DFT results

Within r2SCAN meta-GGA, Hf₃NiC (space group No. 63) is found to have an energy above hull of 10 meV/atom, a cohesive energy of 6.93 eV/atom, a states at Fermi level of 0.62 per eV per atom, an unenhanced Sommerfeld coefficient of 7.25 mJ/(mol K²), a density of 12.56 g/cm³ and a formation energy with spin-orbit coupling of -0.660 eV/atom. Within r2SCAN meta-GGA, Pt₂CuZn₅ (space group No. 139) is found to have an energy above hull of 101 meV/atom, a cohesive energy of 3.15 eV/atom, a states at Fermi level of 0.30 per eV per atom, an unenhanced Sommerfeld coefficient of 5.76 mJ/(mol K²), a density of 11.76 g/cm³ and a formation energy with spin-orbit coupling of -0.299 eV/atom. Within r2SCAN meta-GGA, Li₄Ba₂GeSi (space group No. 25) is found to have an energy above hull of 0.0 meV/atom, a cohesive energy of 2.77 eV/atom, a states at Fermi level of 0.08 per eV per atom, an unenhanced Sommerfeld coefficient of 1.52 mJ/(mol K²) and a density of 3.36 g/cm³. Within r2SCAN meta-GGA, WPt12In3 (space group P4/mmm) is found to have an energy above hull of 0.0 meV/atom, a cohesive energy of 5.62 eV/atom, a states at Fermi level of 0.50 per eV per atom, an unenhanced Sommerfeld coefficient of 18.9 mJ/(mol K²), a density of 18.65 g/cm³ and a formation energy with spin-orbit coupling of -0.378 eV/atom. SrMg₂Zn₂Ge₂ (space group No. 166) was studied in r2SCAN meta-GGA, where its energy above hull equals 132 meV/atom, its cohesive energy equals 2.58 eV/atom, its states at Fermi level equals 0.20 per eV per atom, its unenhanced Sommerfeld coefficient equals 3.22 mJ/(mol K²) and its density equals 4.74 g/cm³. Within r2SCAN meta-GGA, Zr₃FeZn₂ (space group No. 65) is found to have an energy above hull of 46 meV/atom, a cohesive energy of 4.33 eV/atom, a states at Fermi level of 0.56 per eV per atom, an unenhanced Sommerfeld coefficient of 7.92 mJ/(mol K²) and a density of 7.12 g/cm³. LaPd₂AlSn (space group No. 129) was studied in r2SCAN meta-GGA, where its energy above hull equals 95 meV/atom, its cohesive energy equals 4.66 eV/atom, its states at Fermi level equals 0.59 per eV per atom, its unenhanced Sommerfeld coefficient equals 6.90 mJ/(mol K²), its density equals 7.80 g/cm³ and its formation energy with spin-orbit coupling equals -0.865 eV/atom. Ca₂Ni₄PdAs₃ (space group No. 115) was studied in r2SCAN meta-GGA, where its energy above hull equals 61 meV/atom, its cohesive energy equals 4.19 eV/atom, its states at Fermi level equals 0.68 per eV per atom, its unenhanced Sommerfeld coefficient equals 16.0 mJ/(mol K²) and its density equals 6.68 g/cm³. La₈NiAg₂ (space group No. 12) was studied in r2SCAN meta-GGA, where its energy above hull equals 30 meV/atom, its cohesive energy equals 3.93 eV/atom, its states at Fermi level equals 0.87 per eV per atom, its unenhanced Sommerfeld coefficient equals 22.5 mJ/(mol K²) and its density equals 6.88 g/cm³. FePd₂Se₂ (space group No. 72) was studied in r2SCAN meta-GGA, where its energy above hull equals 90 meV/atom, its cohesive energy equals 3.84 eV/atom, its states at Fermi level equals 0.47 per eV per atom, its unenhanced Sommerfeld coefficient equals 5.60 mJ/(mol K²) and its density equals 8.49 g/cm³. Ag2AlGeSe4 (space group I-4) was studied in r2SCAN+rVV10, where its energy above hull equals 100 meV/atom, its cohesive energy equals 3.49 eV/atom, its states at Fermi level equals 0.36 per eV per atom, its unenhanced Sommerfeld coefficient equals 6.72 mJ/(mol K²) and its density equals 5.15 g/cm³. Ti₃Ta₂Nb₂ (space group No. 12) was studied in r2SCAN meta-GGA, where its energy above hull equals 55 meV/atom, its cohesive energy equals 6.07 eV/atom, its states at Fermi level equals 1.24 per eV per atom, its unenhanced Sommerfeld coefficient equals 20.51 mJ/(mol K²), its density equals 9.23 g/cm³ and its formation energy with spin-orbit coupling equals 0.048 eV/atom. Pt₃AuBe₂ (space group No. 123) was studied in r2SCAN meta-GGA, where its energy above hull equals 12 meV/atom, its cohesive energy equals 5.24 eV/atom, its states at Fermi level equals 0.25 per eV per atom, its unenhanced Sommerfeld coefficient equals 3.60 mJ/(mol K²), its density equals 17.01 g/cm³ and its formation energy with spin-orbit coupling equals -0.537 eV/atom. Ba₃RhIn (space group No. 12) was studied in r2SCAN meta-GGA, where its energy above hull equals 39 meV/atom, its cohesive energy equals 3.13 eV/atom, its states at Fermi level equals 0.49 per eV per atom, its unenhanced Sommerfeld coefficient equals 5.80 mJ/(mol K²) and its density equals 5.31 g/cm³. Within r2SCAN meta-GGA, Sc₄PtCu₂Ag (space group No. 166) is found to have an energy above hull of 17 meV/atom, a cohesive energy of 4.60 eV/atom, a states at Fermi level of 0.63 per eV per atom, an unenhanced Sommerfeld coefficient of 11.84 mJ/(mol K²), a density of 7.07 g/cm³ and a formation energy with spin-orbit coupling of -0.548 eV/atom. Ca8Sb5Te (space group I-4) was studied in r2SCAN+rVV10, where its energy above hull equals 12 meV/atom, its cohesive energy equals 3.76 eV/atom, its states at Fermi level equals 0.45 per eV per atom, its unenhanced Sommerfeld coefficient equals 14.8 mJ/(mol K²), its density equals 4.19 g/cm³ and its formation energy with spin-orbit coupling equals -1.315 eV/atom.